DFT results

- PoSe2 in P-3m1, start: r²SCAN, carriers: holes: G0W0 from r2SCAN hole mass by G0W0, in the lightest direction 0.23 mₑ, hole mass by G0W0, in the heaviest direction 0.30 mₑ, assured density-of-states mass of the holes by G0W0 0.60 mₑ, complexity factor of the holes by G0W0 11.1, assured complexity factor of the holes by G0W0 2.5